Zn3CoAl8O16 in P-4m2
functional: r2SCAN+U
heat of formation: -2.94 eV per atom